{"compound": "LuBi2O4I", "space_group": "P4/mmm", "method": "r2SCAN", "unit cell volume (Z = 1) [Å³]": 145.4, "volume per atom [Å³]": 18.18}
{"compound": "YScAl6", "space_group": "P-6m2", "method": "PET-OMat-S (machine-learned potential)", "unit cell volume (8 atoms) [Å³]": 149.2}
{"compound": "CuFePt2", "space_group": "Pmmm, orthorhombic", "method": "CHGNet 0.3.0 (machine-learned potential)", "unit cell volume [Å³]": 55.92, "number of formula units Z": 1}
{"compound": "BaO6RuTi", "space_group": "P-31c, trigonal", "method": "PBEsol", "unit cell volume [Å³]": 260.4, "number of atoms in the cell": 18}